Simulation summary

compound & space group & system & method & result \\
\hline
GdV$_{0.875}$Al$_{0.125}$O$_{3}$ & Pnma & randomly mixed alloy & r2SCAN+U & alloy mixing energy E$_{mix}$ 4.6 meV/atom; regular-solution interaction parameter 0.213 eV per shared site; total spin moment per atom 1.05 μB per atom; calculated density 7.38 g/cm³; relative volume deviation from Vegard's law 0.1 % \\
TiTe$_{0.476}$Se$_{1.524}$ & P$\bar{3}$m1 & randomly mixed alloy & r2SCAN+rVV10 & alloy mixing energy E$_{mix}$ 7.3 meV/atom; regular-solution interaction parameter 0.060 eV per shared site; calculated density 5.38 g/cm³; relative volume deviation from Vegard's law 1.3 % \\
MnAl$_{0.5}$Ir$_{0.5}$ & P4/mmm & randomly mixed alloy & r2SCAN meta-GGA & alloy mixing energy E$_{mix}$ -44.6 meV/atom; regular-solution interaction parameter -0.357 eV per shared site; total spin moment per atom 0.00 μB per atom; calculated density 9.82 g/cm³; relative volume deviation from Vegard's law 1.4 % \\
WTe$_{0.5}$Se$_{1.5}$ & P6$_{3}$/mmc & randomly mixed alloy & r2SCAN+rVV10 & alloy mixing energy E$_{mix}$ 14.5 meV/atom; regular-solution interaction parameter 0.116 eV per shared site; calculated density 9.17 g/cm³; relative volume deviation from Vegard's law 1.1 % \\
HgTe$_{0.629}$S$_{0.371}$ & F$\bar{4}$3m & randomly mixed alloy & r2SCAN+rVV10 & alloy mixing energy E$_{mix}$ 17.9 meV/atom; regular-solution interaction parameter 0.153 eV per shared site; calculated density 7.85 g/cm³; relative volume deviation from Vegard's law -0.5 % \\
Zn$_{0.125}$Mg$_{0.875}$GeAs$_{2}$ & I$\bar{4}$2d & randomly mixed alloy & r2SCAN meta-GGA & alloy mixing energy E$_{mix}$ 3.8 meV/atom; regular-solution interaction parameter 0.139 eV per shared site; calculated density 4.29 g/cm³; relative volume deviation from Vegard's law 0.1 % \\
MoSe$_{1.273}$Te$_{0.727}$ & R3m & randomly mixed alloy & r2SCAN+rVV10 & alloy mixing energy E$_{mix}$ 14.0 meV/atom; regular-solution interaction parameter 0.091 eV per shared site; calculated density 7.03 g/cm³; relative volume deviation from Vegard's law 1.5 % \\
Pd$_{2}$Ge$_{0.762}$As$_{0.238}$ & P$\bar{6}$2m & randomly mixed alloy & r2SCAN meta-GGA & alloy mixing energy E$_{mix}$ -11.6 meV/atom; regular-solution interaction parameter -0.192 eV per shared site; calculated density 10.47 g/cm³; relative volume deviation from Vegard's law -0.4 % \\